tetragonal CdAt2 [P4_2/nmc, #137] by rVV10 => lowest optical phonon at the zone centre (negative if imaginary) 18.61 cm⁻¹
hexagonal SrAlSn [P-6m2, #187] by HSE06 => lowest optical phonon at the zone centre (negative if imaginary) -37.31 cm⁻¹
cubic BaPO3 [Fm-3m, #225] by vdW-DF2 => lowest optical phonon at the zone centre (negative if imaginary) -502.8 cm⁻¹
rhombohedral tungsten diboride (WB2) [R-3m, #166] by PET-OMAD-S (machine-learned potential) => lowest optical phonon at the zone centre (negative if imaginary) 130.7 cm⁻¹
tetragonal Nb2Cr [I4/mcm, #140] by PBEsol => lowest optical phonon at the zone centre (negative if imaginary) -81.63 cm⁻¹
BiSeI [C2/m] by HSE06+D3(BJ) => lowest optical phonon at the zone centre (negative if imaginary) 40.45 cm⁻¹
tetragonal GaAsS4 [I-4, #82], at p = 3 GPa by r2SCAN => lowest optical phonon at the zone centre (negative if imaginary) 103.8 cm⁻¹, mean electronic relative permittivity 6.146, long-wavelength refractive index (mean over directions) 2.479, birefringence (extraordinary less ordinary index) 0.104
tetragonal CaGeN [P4/nmm, #129], +2% [001] uniaxial strain by HISS => lowest optical phonon at the zone centre (negative if imaginary) 134.8 cm⁻¹